crystal; space group; theory; result
Ca₂PtCu₃Ga₄; P4̄m2; r²SCAN; "mean Ca Bader volume 13.7 Å³; mean Pt Bader volume 24.8 Å³; mean Cu Bader volume 17.4 Å³; mean Ga Bader volume 18.0 Å³"
NaBaBSe₃; C2/m; r2SCAN+rVV10; "mean Na Bader volume 9.1 Å³; mean Ba Bader volume 28.6 Å³; mean B Bader volume 8.0 Å³; mean Se Bader volume 36.5 Å³"